Crystal, Space group, Functional, Remark, Result
Hf2VS3Te3, P3m1, LDA, another spin order may be lower, magnetic moment 1.18 μB/formula unit
Na2SrAl2SiO12P2, "I4_1/acd, no. 142", r2SCAN, -, magnetic moment per formula unit 0.00 μB
ZnBiSb, C2/m, r²SCAN+rVV10, -, magnetic moment per formula unit 0.00 μB
Sc3AsSe2Br2, "Immm, no. 71", HSE06+D3, -, magnetic moment 0.00 μB/formula unit
CaO2H2-II, -, r²SCAN+rVV10, -, net magnetic moment 0.00 μB/formula unit
BiSnPd2, "Pmmn, no. 59", r²SCAN+rVV10, -, net magnetic moment 0.00 μB/formula unit
CrZr5Sb2, "I4/mcm, no. 140", r2SCAN, -, total magnetic moment 0.00 μB/formula unit
Ir3Te2Se6, "R-3, no. 148", PBEsol, -, magnetic moment per formula unit 0.00 μB
CrHg2Ge2, "Imm2, no. 44", BLYP, another spin order may be lower, net magnetisation 4.22 μB per formula unit
Fe2NiZnC, P4/mmm, PBEsol, another spin order may be lower, net moment 2.72 μB/formula unit
Pt3W, "I4/mmm, no. 139", r2SCAN, -, total spin moment per formula unit 0.00 μB
Ni2PdCo, "R3m, no. 160", r2SCAN, -, magnetic moment 3.66 μB per formula unit
NbMnI6, "P312, no. 149", r²SCAN+U+rVV10, -, net magnetic moment 6.0 μB per formula unit
AgPd3Ni, "C2/c, no. 15", PBEsol, doubtful: it relaxed to a cell whose proportions differ from the given one's by over 8%; another spin order may be lower, magnetic moment 1.50 μB/formula unit
Ni4CaO8, "R-3m, no. 166", LDA, other calculations of this phase find no net moment, total magnetic moment 1.77 μB/formula unit
MoTaCsSe2S2, "Pmm2, no. 25", r²SCAN+rVV10, -, total magnetic moment 0.00 μB/formula unit
CrCaO2, "P4/mmm, no. 123", r²SCAN+U, -, magnetic moment 0.00 μB per formula unit
Pb2ScSbO6, Fm-3m, r2SCAN, -, net moment per formula unit 0.00 μB
MoWO4, "Cmmm, no. 65", r²SCAN+U, -, net magnetic moment 4.00 μB/formula unit
ReRb3F8, "P6_3mc, no. 186", r2SCAN, -, magnetic moment per formula unit 2.00 μB
SrZnCr(PO4)2, P-1, r²SCAN+U, -, magnetic moment per formula unit 0.00 μB
Zr6CoGe2, P-62m, r2SCAN, -, magnetic moment 0.94 μB/formula unit
CdTlKSe3, "Cc, no. 9", r²SCAN+rVV10, -, magnetic moment 0.00 μB per formula unit
CrZrSi4C6, "Pmm2, no. 25", SCAN, another spin order may be lower, total magnetic moment 1.92 μB per formula unit
CoSbTe, P2/m, r²SCAN+rVV10, -, magnetic moment 0.20 μB/formula unit
Hg2Mn2MgTe5, "Imm2, no. 44", r²SCAN50, not the ground state, magnetic moment 10.0 μB/formula unit
Sn2InLu, "P4/mmm, no. 123", r²SCAN+rVV10, -, total spin moment 0.00 μB per formula unit
ReEuSr2O6, "P2_1/c, no. 14", r2SCAN, -, total spin moment 8.0 μB per formula unit
Ca3N2, R-3m, r2SCAN, -, total magnetic moment 0.00 μB/formula unit
Fe11NaO16, "Cm, no. 8", r²SCAN+U, -, net moment 5.00 μB/formula unit
CoAl, R-3m, LDA, another spin order may be lower, total spin moment 0.63 μB per formula unit
GaFe2Lu, "Pnma, no. 62", PBE, another spin order may be lower, total magnetic moment 4.09 μB per formula unit